cadmium platinum oxide CdPt3O6 (space group Cmmm), temperature: 300, mass of: Cd, mass: 24.3
functional: Boltzmann equation in r2SCAN, with Cd's mass set to 24.3
κl,avg (300 K, BTE, r2SCAN, mass of one element modified): 49.57 W/m-K
largest principal value of the r2SCAN BTE lattice thermal conductivity tensor at 300 K with the mass of one element artificially altered: 60.72 W/m-K
lattice thermal conductivity along the least conductive direction at 300 K (BTE, r2SCAN, one element's atomic mass modified): 38.14 W/m-K
κ_lat anisotropy ratio (max/min) at 300 K from the r2SCAN phonon BTE with mass substitution on a single element: 1.59
orientationally averaged lattice thermal conductivity κl at 300 K with monoisotopic elements and mass substitution on one species (Peierls–Boltzmann equation, r2SCAN): 50.28 W/m-K
mean fractional linewidth ⟨Γ/ω⟩ at T = 300 K from the phonon BTE (r2SCAN, one element assigned a different mass): 0.52 %

lanthanum indium telluride La2InTe (space group Cmcm), temperature: 300, mass of: La, mass: 45.0
functional: Boltzmann equation in r2SCAN, with La's mass set to 45
remark: without scattering by electrons; metallic, and in good metals electrons carry most of the heat; the lattice part leaves out scattering by electrons, so may be too high
κl,avg (300 K, BTE, r2SCAN, mass of one element modified): 8.70 W/m-K
largest principal value of the r2SCAN BTE lattice thermal conductivity tensor at 300 K with the mass of one element artificially altered: 11.05 W/m-K
lattice thermal conductivity along the least conductive direction at 300 K (BTE, r2SCAN, one element's atomic mass modified): 4.22 W/m-K
κ_lat anisotropy ratio (max/min) at 300 K from the r2SCAN phonon BTE with mass substitution on a single element: 2.62
orientationally averaged lattice thermal conductivity κl at 300 K with monoisotopic elements and mass substitution on one species (Peierls–Boltzmann equation, r2SCAN): 8.91 W/m-K
lattice thermal conductivity along the a axis at 300 K from the Boltzmann transport equation in r2SCAN with the atomic mass of one element changed: 10.83 W/m-K

PaCoGe (space group F-43m), temperature: 300, mass of: Ge, mass: 118.7
functional: Boltzmann equation in r2SCAN, with Ge's mass set to 118.7
κl,avg (300 K, BTE, r2SCAN, mass of one element modified): 2.53 W/m-K
largest principal value of the r2SCAN BTE lattice thermal conductivity tensor at 300 K with the mass of one element artificially altered: 2.53 W/m-K
lattice thermal conductivity along the least conductive direction at 300 K (BTE, r2SCAN, one element's atomic mass modified): 2.53 W/m-K
κ_lat anisotropy ratio (max/min) at 300 K from the r2SCAN phonon BTE with mass substitution on a single element: 1.00
orientationally averaged lattice thermal conductivity κl at 300 K with monoisotopic elements and mass substitution on one species (Peierls–Boltzmann equation, r2SCAN): 2.58 W/m-K
mean fractional linewidth ⟨Γ/ω⟩ at T = 300 K from the phonon BTE (r2SCAN, one element assigned a different mass): 4.10 %